First-principles data

r²SCAN predicts that LuBiF6 in Pmn21 has a total spin moment per formula unit of 0.00 μB.